IrGeP in Pmn21 by r²SCAN -> E above hull 10 meV per atom, cohesive energy Ec 5.33 eV per atom, volumetric mass density 10.29 g/cm3, formation energy E_f calculated with spin–orbit coupling (SOC) -0.528 eV per atom